First-principles data

Calculations on BiCdSe2I (space group C2/m) with r2SCAN+SOC (remark: The undoped crystal's own electrons and holes change the coefficient by 10 μV/K or more up to 10¹⁸ per cm³ at 900 K, and the second set's often at heavier doping and lower temperature too. Those values hang on the gap, and on giving electrons and holes the same relaxation time. r2SCAN usually makes a gap too narrow. HSE06 gives these bands a gap of 1.58 eV) yield a Seebeck coefficient S of the undoped material in its most conductive direction at 600 K of -699 uV/K, a Seebeck coefficient S of the undoped material in its most conductive direction at 900 K of -485 uV/K, an intrinsic thermopower along the second most conductive direction at 900 K of 466 uV/K and an intrinsic Seebeck coefficient along the least conductive principal axis at 900 K of 314 uV/K.
Calculations on In3AsO7 (space group C2221) with r²SCAN yield an average Bader charge of In of 2.01 e, an average Bader charge of As of 2.92 e and an average Bader charge of O of -1.28 e.
With r²SCAN, we obtain for BaInGa2 (space group Pnma) a cell volume per atom of 27.0 Å³ per atom.
Calculations on Y2Fe2GaGe2Si (space group P1) (double counting: fixed, bands: r2scan, kelvin: 600) with r2SCAN+DMFT at 600 K with a fixed double counting yield a smaller of the magnetic-ion shares of the valence and conduction band edge states in DMFT, taken as 0 when no gap exists or a wide band sets it of 0.00 %.
Calculations on the (001) surface plane of Lu8Y7MnO24 (space group C2/m) with r²SCAN yield a surface energy per unit area of 1.13 J/m^2.
Calculations on Pm-3m Ni3Ge(110) on Pnma SrZrO3(001) with r2SCAN+rVV10 (remark: this method failed a lab check: work of separation) yield a work of separation W_sep of 2.13 J/m^2.
With r2SCAN with HSE06 band edges, we obtain for a substitutional phosphorus impurity at the silicon site in thortveitite-type indium disilicate (growth conditions most conducive to defect formation) an E_form (EF at midgap) of -1.06 eV.
With HSE, we obtain for MoNO2F5 (space group P1) a calculated direct band gap of 5.32 eV.